Computed values

* CaAg5Cd (I-4m2): r²SCAN r2SCAN square-wire resistivity ρ (w = 8 nm, T = 300 K) 26.2 micro-ohm cm